Li4OBr2 in #174
functional: r²SCAN+rVV10
unit cell volume: 122.7 Å³
number of atoms in the cell: 7

ZnNiCo2Sc4 in #166
functional: HSE
unit cell volume (hexagonal axes, 24 atoms): 382.9 Å³
volume per atom: 15.96 Å³

Mn2LiSbO6 in #146
functional: r²SCAN
unit cell volume (hexagonal axes, 30 atoms): 318.6 Å³
volume per atom: 10.62 Å³

ReTaS3Se in #156
functional: PBE+D3(BJ)
unit cell volume (Z = 1): 109.5 Å³